TlHSO4 (P21/m) by r2SCAN -> effective hole mass along a direction 2° from the a axis 2.1 m_0, hole eff. mass (b direction) 2.1 m_0, effective hole mass along a direction tilted 2° from the normal to the a–b plane 3.4 m_0
AuCuCaSi2 (I-4m2) by r2SCAN -> unscreened free-carrier plasma energy ħω_p 5.58 eV, minimum Drude plasma frequency over polarization directions 5.35 eV, lowest plasmon energy 14.50 eV, solar absorptivity of the opaque material 45 %, fraction of daylight transmitted by a 10-nm-thick film 42 %, spectral extent of optical hyperbolicity 0.00 eV
Ga2ZnO4 (Imma), N incorporated on the O sublattice, 8i, frac. coords. 0.24 0.25 1.0, growth conditions minimizing the defect's E_form by r2SCAN with HSE06 band edges -> ΔEf(q = 0) with the Fermi energy at the VBM 2.27 eV, ΔEf(q = -1) with the Fermi energy at the VBM 4.09 eV
Ga3MgSr (Cmcm) by r2SCAN -> g(EF) 0.35 per eV per atom
Y6GaP2Se3 (C2/m) by r2SCAN -> worst-axis resistivity scaling figure of merit ρ0 × λ 38.5 ×10⁻¹⁶ Ω m²
Fr2LiCoF6 (C2/m) by r2SCAN+U -> closest Co–F contact distance 1.85 Å, closest Li–F contact distance 1.91 Å, closest Fr–F contact distance 3.06 Å
orthorhombic TaLaO4, In incorporated on the Ta sublattice, site fraction 1/4 by DD-r2SCANH (remark: doubtful) -> theoretical largest spacing between adjacent energy levels near the Fermi level 2.982 eV
Fe6CSi2 (P-62m), spin polarisation off by r2SCAN -> theoretical band-gap energy 0.0 eV
Zr4CN (Cmmm), under biaxial strain of -2% in the (010) plane by r2SCAN -> mean density of states in a window of roughly ±0.2 eV centred on EF 0.563 states/eV per atom, strain energy Es 16.32 meV/atom, ⟨σ∥⟩ (tension positive) -8.055 GPa
RbKCu2H4 (F-43m) by HSE06 (remark: doubtful: the cell and its end members may not have kept one structure) -> energy of mixing ΔE_mix (reference states: KCuH2 and RbCuH2, both in space group I-42d) 4.058 meV/atom
PuAgCsTe3 (Cmcm) by r2SCAN+rVV10 -> E(VB) − E(VB−1) in the spin channel of the valence-band maximum 0.00 eV
HgAg2GeTe3S (Cm), Ti incorporated on the Ag sublattice by the study of a defect (r2SCAN+rVV10, along one configuration coordinate) -> defect emission linewidth (FWHM) at T = 300 K 0.22 eV, total Huang-Rhys (HR) factor of the defect centre 9.3
AgMg7 (I4/mmm) by r2SCAN -> worst-axis resistivity scaling figure of merit ρ0 × λ 9.68 ×10⁻¹⁶ Ω m²
Rb4HgAs2 (R-3m) by r2SCAN+rVV10 -> main component Vzz of the EFG tensor at As 14.7 ×10²¹ V/m², ηQ(As) 0.00, As quadrupolar coupling magnitude 111 MHz, highest As NQR frequency 55.4 MHz
InZn2Zr2 (P4/mbm) by r2SCAN -> Zn quadrupolar coupling magnitude 6.46 MHz, highest Zn NQR frequency 1.77 MHz, main component Vzz of the EFG tensor at In 5.66 ×10²¹ V/m², ηQ(In) 0.00, In quadrupolar coupling magnitude 106 MHz, highest In NQR frequency 17.6 MHz
Zr2Hf3ScN6 (C2/m) by r2SCAN -> avg. Bader vol. (Sc) 8.9 Å3, avg. Bader vol. (Hf) 10.9 Å3, avg. Bader vol. (Zr) 11.8 Å3, avg. Bader vol. (N) 12.6 Å3